First-principles data

Formula & Symmetry & Theory & Colour CIELAB (L*) & Colour CIELAB (a*) & Colour CIELAB (b*) & Colour CIELAB (C*) \\
\hline
CaMg2Pd2 & I4/mmm & r²SCAN & 86 & 2 & 9 & 10 \\
Au$_{2}$Ga$_{5}$Sr & #71 & r²SCAN & 86 & -1 & 2 & 2 \\
AgCd2GaSe2S2 & Pm & r2SCAN+rVV10 & 55 & 0.00 & -2 & 2 \\
Sc4C2BiS & P-6m2 & r²SCAN & 71 & -1 & 1 & 2 \\
CaHfZrIr2 & I-4m2 & r²SCAN & 71 & -1 & 1 & 2 \\
Nb$_{2}$PdPt$_{9}$ & #123 & r²SCAN & 84 & 1 & 1 & 2 \\
HfSc$_{3}$Zn$_{4}$ & #123 & r²SCAN & 77 & -1 & 4 & 4 \\
Au$_{4}$GaSn$_{3}$Sr$_{2}$ & #115 & r²SCAN & 80 & 1 & 8 & 8 \\
TbZn$_{2}$ & #74 & r²SCAN & 78 & 2 & 10 & 11 \\
Hf4Ag3Au & P4mm & r²SCAN & 77 & 0.00 & -4 & 4 \\
AgCu$_{3}$Ni$_{4}$O$_{12}$ & #204 & r2SCAN+U & 64 & 5 & 4 & 6 \\
V12RuGe3 & Pmmm & r²SCAN & 83 & 0.00 & 3 & 3 \\
Al$_{8}$Y$_{3}$Zr & #156 & r²SCAN & 79 & 0.00 & 1 & 1 \\
Ca$_{6}$PtRh$_{2}$ & #71 & r²SCAN & 76 & 0.00 & 1 & 1 \\
La2PdPt4Ga3 & P-4m2 & r²SCAN & 76 & 6 & 3 & 7 \\
SrPtN & P42/mmc & r²SCAN & 66 & 11 & 17 & 20 \\